tetragonal La₂Ir₄Ga₃Ge (lanthanum iridium gallium germanide) [P-4m2, No. 115]
functional: r2SCAN
principal component of the electric field gradient at the lanthanum site: -0.42 ×10²¹ V/m²
magnitude of C_Q(La): 2.11 MHz
highest nuclear quadrupole resonance frequency of lanthanum: 0.445 MHz
principal component of the electric field gradient at the germanium site: -2.71 ×10²¹ V/m²
EFG asymmetry parameter η at the Ge site: 0.00

hexagonal AgBi intermetallic [P6₃/mmc, No. 194]
functional: r²SCAN+rVV10
imaginary part of the interband dielectric function at 3 eV: 7.0
imaginary part of the interband dielectric function at 5 eV: 4.7

trigonal Sr₃YFe₂O₉ (strontium yttrium iron oxide) [P-3m1, No. 164]
functional: r²SCAN+U
atomic volume: 13 Å^3/atom

tetragonal PdPtSb (palladium platinum antimonide) [P4/nmm, No. 129]
functional: r2SCAN
ΔH_f: -0.3 eV/atom

gunningite (ZnSO₄·H₂O)
functional: GW (G0W0@r²SCAN)
calculated bandgap: 8.1 eV

monoclinic SrGa₂As₂ (strontium gallium arsenide) [P2/m, No. 10], paired Ga-on-Sr and Sr-on-Ga antisites, charge: 0
functional: r2SCAN
formation energy of a close antisite pair: 1.78 eV

W2N3 [P63/mmc], (0001) surface, ending in N over W
functional: r²SCAN+rVV10
surface energy per unit area: 0.3 J m⁻²

monoclinic Rb₂Zn₃O₄ (rubidium zinc oxide) [C2/c, No. 15]
functional: r2SCAN
electron Fröhlich parameter α_e: 1.68
electron polaron stabilization energy: 82 meV
electron polaron effective mass: 0.41 m₀
Fröhlich electron-phonon coupling parameter for holes: 4.07
E_b (hole polaron): 203 meV
polaron effective mass m_p* (holes): 5.2 m₀